DFT results

We ran r2SCAN meta-GGA on ZrNiZn5 in P4/mmm and found that its colour CIELAB (L*) is 75, its colour CIELAB (a*) is -4, its colour CIELAB (b*) is 4 and its colour CIELAB (C*) is 5.
We ran r2SCAN meta-GGA on Ca2RhIr3Si4 in P-4m2 and found that its colour CIELAB (L*) is 79, its colour CIELAB (a*) is 0.00, its colour CIELAB (b*) is 7 and its colour CIELAB (C*) is 7.
When Y2Pd6B in Fm-3m is calculated with r2SCAN meta-GGA, the colour CIELAB (L*) is 75, the colour CIELAB (a*) is 4, the colour CIELAB (b*) is -2 and the colour CIELAB (C*) is 4.
We ran r2SCAN meta-GGA on CaAg5Ga2 in Immm and found that its colour CIELAB (L*) is 89, its colour CIELAB (a*) is -2, its colour CIELAB (b*) is 11 and its colour CIELAB (C*) is 11.
When CaAuGa in Imm2 is calculated with r2SCAN meta-GGA, the colour CIELAB (L*) is 81, the colour CIELAB (a*) is -2, the colour CIELAB (b*) is 2 and the colour CIELAB (C*) is 2.
We ran r2SCAN meta-GGA on ScZn4 in I4/mmm and found that its colour CIELAB (L*) is 76, its colour CIELAB (a*) is 7, its colour CIELAB (b*) is 1 and its colour CIELAB (C*) is 7.
We ran r2SCAN+rVV10 on Ba4AuBi2As2 in C2/m and found that its colour CIELAB (L*) is 70, its colour CIELAB (a*) is -1, its colour CIELAB (b*) is -3 and its colour CIELAB (C*) is 3.
When RbKZn2BiAs in P3m1 is calculated with r2SCAN+rVV10, the colour CIELAB (L*) is 66, the colour CIELAB (a*) is -1, the colour CIELAB (b*) is -1 and the colour CIELAB (C*) is 2.
When Y3Ru2Au in P4/mmm is calculated with r2SCAN meta-GGA, the colour CIELAB (L*) is 75, the colour CIELAB (a*) is -1, the colour CIELAB (b*) is 5 and the colour CIELAB (C*) is 5.
When Y4Au3Zn in Pmm2 is calculated with r2SCAN meta-GGA, the colour CIELAB (L*) is 82, the colour CIELAB (a*) is -3, the colour CIELAB (b*) is 13 and the colour CIELAB (C*) is 13.
When Hf3IrAl3Si2 in P-62m is calculated with r2SCAN meta-GGA, the colour CIELAB (L*) is 79, the colour CIELAB (a*) is -2, the colour CIELAB (b*) is 6 and the colour CIELAB (C*) is 7.
We ran r2SCAN meta-GGA on ScMgPd14 in P4/mmm and found that its colour CIELAB (L*) is 83, its colour CIELAB (a*) is 1, its colour CIELAB (b*) is 4 and its colour CIELAB (C*) is 4.
We ran r2SCAN meta-GGA on MgPd7Sb2 in I4/mmm and found that its colour CIELAB (L*) is 82, its colour CIELAB (a*) is 1, its colour CIELAB (b*) is 4 and its colour CIELAB (C*) is 4.
We ran r2SCAN+rVV10 on Sn5Sb4As in I4/mmm and found that its colour CIELAB (L*) is 93, its colour CIELAB (a*) is 0.00, its colour CIELAB (b*) is -1 and its colour CIELAB (C*) is 1.
We ran r2SCAN meta-GGA on La3BC2Br2 in Pnma and found that its colour CIELAB (L*) is 52, its colour CIELAB (a*) is -4, its colour CIELAB (b*) is -1 and its colour CIELAB (C*) is 4.
When CaLa2PdIn3Ge2 in Amm2 is calculated with r2SCAN meta-GGA, the colour CIELAB (L*) is 79, the colour CIELAB (a*) is 0.00, the colour CIELAB (b*) is 4 and the colour CIELAB (C*) is 4.
We ran r2SCAN meta-GGA on ordered Sc3AsTe0.5S1.5 in C2/m and found that its colour CIELAB (L*) is 60, its colour CIELAB (a*) is -1, its colour CIELAB (b*) is 1 and its colour CIELAB (C*) is 1.
We ran r2SCAN meta-GGA on Sr2Rh3Pt in R-3m and found that its colour CIELAB (L*) is 84, its colour CIELAB (a*) is -1, its colour CIELAB (b*) is 11 and its colour CIELAB (C*) is 11.
We ran r2SCAN meta-GGA on Zr5Nb in P-62m and found that its colour CIELAB (L*) is 84, its colour CIELAB (a*) is -1, its colour CIELAB (b*) is 2 and its colour CIELAB (C*) is 2.
We ran r2SCAN meta-GGA on Pd2Te2Se in P21/m and found that its colour CIELAB (L*) is 84, its colour CIELAB (a*) is 0.00, its colour CIELAB (b*) is 5 and its colour CIELAB (C*) is 5.
We ran r2SCAN meta-GGA on Y3Zn2In2 in C2/m and found that its colour CIELAB (L*) is 72, its colour CIELAB (a*) is 7, its colour CIELAB (b*) is 9 and its colour CIELAB (C*) is 11.
When SrAu2ZnAl in I-4m2 is calculated with r2SCAN meta-GGA, the colour CIELAB (L*) is 87, the colour CIELAB (a*) is -4, the colour CIELAB (b*) is 1 and the colour CIELAB (C*) is 4.
When SrYNi2Ge4 in Amm2 is calculated with r2SCAN meta-GGA, the colour CIELAB (L*) is 72, the colour CIELAB (a*) is -1, the colour CIELAB (b*) is 3 and the colour CIELAB (C*) is 3.
We ran r2SCAN meta-GGA on RhIrGe2 in P21/m and found that its colour CIELAB (L*) is 73, its colour CIELAB (a*) is 0.00, its colour CIELAB (b*) is -2 and its colour CIELAB (C*) is 2.